First-principles data

| crystal | symmetry | functional | result |
|---|---|---|---|
| Al4 As2 N1 Sb1 | No. 160 | MACE-MPA-0 (machine-learned potential) | cell volume (hexagonal axes, 24 atoms) 511.1 Å³ |
| Al1 Se4 Si1 Y2 | No. 164 | HSE06 hybrid DFT | unit cell volume (Z = 2) 455.0 Å³ |
| Y4ThN5 | I4/m | r2SCAN+rVV10 | unit cell volume 302.8 Å³; number of atoms in the cell 20 |
| LiAlO2 (lithium aluminum oxide) | No. 59 | HSE06 hybrid DFT | unit-cell volume (16 atoms) 128.8 Å³ |